Within PBEsol, with HSE06's band energies, NbNaSe<sub>2</sub> (space group P6<sub>3</sub>/mmc) (carriers: electrons) is found to have a best-axis electron mobility from a full-matrix-element calculation of 180 cm2/V·s, a μ<sub>n</sub> in the basal plane of a hexagonal, trigonal or tetragonal structure of 120 cm2/V·s, a c-axis electron mobility (tetragonal, trigonal or hexagonal) of 180 cm2/V·s, a weighted electron mobility of 370 cm2/V·s, a momentum relaxation time τ<sub>m</sub> of electrons of 46 fs and a thermopower magnitude at an electron density of 10¹⁸ cm⁻³ from the same model of 530 μV/K.